DFT results

[PBEsol+DMFT] WNbS4 in P-6m2: Sommerfeld coefficient γ = 6.924 mJ/(mol K²)
[PET-OMAD-S (machine-learned potential)] orthorhombic Ag2Se in Pnma, no. 62: frequency of the lowest Γ-point optical mode (negative values denote imaginary frequencies) = 31.35 1/cm, linear CTE α_avg (300 K) = 23.03 ppm/°C, Grüneisen parameter at 300 K = 2.315, constant-pressure heat capacity at 300 K = 76.86 J/(mol K), third-law entropy at 298.15 K = 143.85 J/(mol K); vs experiment: Ag2Se (P212121): heat capacity 79.2 J/(mol K) (polycrystal, 300 K), standard entropy 150 J/(mol K) (298 K); Ag2Se (α, orthorhombic, P212121): linear thermal expansion coefficient 35.4 10⁻⁶/K (298 K)
[PBEsol+DMFT] tetragonal V2CrIr2CuGa2 in P-4m2, no. 115, at the lattice parameters of Ti2CrIr2CuGa2: Sommerfeld coefficient γ = 15.392 mJ/(mol K²)
[r2SCAN meta-GGA] La6Ir3Sn in P21/m: E_hull = 19 meV per atom, atomization energy per atom = 5.60 eV atom⁻¹, density of states at the Fermi energy = 0.69 per eV per atom, bare Sommerfeld coefficient = 16.4 mJ/(mol K²), density = 8.31 g cm⁻³, formation energy with SOC = -0.754 eV atom⁻¹
[r²SCAN+rVV10] triclinic Ag(AsF6)2 in P-1, no. 2: constant-volume heat capacity at 50 K = 72 J/(mol K), constant-volume heat capacity at 100 K = 138 J/(mol K), constant-volume heat capacity at 200 K = 237 J/(mol K), constant-volume heat capacity at 298 K = 291 J/(mol K), constant-volume heat capacity at 600 K = 348 J/(mol K), constant-volume heat capacity at 1000 K = 364 J/(mol K)
[PBEsol+DMFT] rhombohedral Pt3Ni4 in R-3m, no. 166: Sommerfeld coefficient γ = 98.14 mJ/(mol K²)
[r²SCAN+DMFT at 600 K with a fixed double counting] orthorhombic Ti4MnIn2Ga in Pmmm, no. 47, double counting: fixed, bands: r2scan, kelvin: 600: relative DMFT spectral weight of the magnetic ions at the poorer gap edge (taken as 0 for no gap or a gap set by a wide band) = 0.00 %, electronic heat capacity coefficient by DMFT = 36.0 mJ/(mol K²)
[r2SCAN meta-GGA] tetragonal Ti5TaRu4 in P4/mmm, no. 123: E_hull = 16 meV per atom, atomization energy per atom = 6.32 eV atom⁻¹, density of states at the Fermi energy = 0.48 per eV per atom, bare Sommerfeld coefficient = 11.4 mJ/(mol K²), density = 9.13 g cm⁻³, formation energy with SOC = -0.667 eV atom⁻¹
[r2SCAN meta-GGA] tetragonal Ta2NiAl in P4mm, no. 99: E_hull = 96 meV per atom, atomization energy per atom = 6.34 eV atom⁻¹, density of states at the Fermi energy = 0.56 per eV per atom, bare Sommerfeld coefficient = 5.32 mJ/(mol K²), density = 12.31 g cm⁻³, formation energy with SOC = -0.298 eV atom⁻¹
[r2SCAN meta-GGA] orthorhombic Cs2RuO4 in Pnma, no. 62: entropy of lattice vibrations at 50 K = 54.6 J/(mol K), entropy of lattice vibrations at 100 K = 117.6 J/(mol K), entropy of lattice vibrations at 200 K = 201.6 J/(mol K), entropy of lattice vibrations at 298 K = 257.6 J/(mol K), entropy of lattice vibrations at 600 K = 366.8 J/(mol K), entropy of lattice vibrations at 1000 K = 452.9 J/(mol K)
[r2SCAN meta-GGA] monoclinic ordered Sc0.125Ga0.875N in Cm, no. 8: entropy of lattice vibrations at 50 K = 1.2 J/(mol K), entropy of lattice vibrations at 100 K = 6.8 J/(mol K), entropy of lattice vibrations at 200 K = 20.2 J/(mol K), entropy of lattice vibrations at 298 K = 32.6 J/(mol K), entropy of lattice vibrations at 600 K = 61.4 J/(mol K), entropy of lattice vibrations at 1000 K = 85.2 J/(mol K)
[r2SCAN meta-GGA] trigonal CaAg2S2 in P-3m1, no. 164: third-law entropy at 298.15 K = 193.35 J/(mol K)
[r²SCAN+rVV10] Sr2AuP in P21/m: entropy of lattice vibrations at 50 K = 28.4 J/(mol K), entropy of lattice vibrations at 100 K = 72.0 J/(mol K), entropy of lattice vibrations at 200 K = 132.0 J/(mol K), entropy of lattice vibrations at 298 K = 170.0 J/(mol K), entropy of lattice vibrations at 600 K = 238.4 J/(mol K), entropy of lattice vibrations at 1000 K = 289.2 J/(mol K)
[PBEsol+DMFT] tetragonal HfMo2Ga2 in P4/mbm, no. 127: Sommerfeld coefficient γ = 5.205 mJ/(mol K²)
[PBEsol+DMFT at 600 K with a fixed double counting, paramagnetic] γ′-Ni3Al, double counting: fixed, kelvin: 600: band gap of the paramagnetic state from DMFT = 0.0 eV, effective mass enhancement from dynamical mean-field theory = 1.60, Sommerfeld parameter γ per f.u. in dynamical mean-field theory (DMFT) = 20.7 mJ/(mol K²), largest screened local moment along one axis from paramagnetic DMFT = 0.10 μ_B, largest instantaneous local magnetic moment along one axis from DMFT = 1.00 μ_B; vs experiment: Ni3Al (Cu3Au type, Pm-3m): band gap 0 eV (a metal, no gap), Sommerfeld coefficient 10.74 ×10⁻⁴ k_B/K per atom (zero field, fit with T^2 ln T spin-fluctuation term, heat capacity)
[r2SCAN meta-GGA] tetragonal Al4C2SSe in I-4, no. 82: frequency of the lowest Γ-point optical mode (negative values denote imaginary frequencies) = 174.4 1/cm, linear CTE α_avg (300 K) = 4.814 ppm/°C, Grüneisen parameter at 300 K = 0.858, constant-pressure heat capacity at 300 K = 149.20 J/(mol K), third-law entropy at 298.15 K = 137.44 J/(mol K)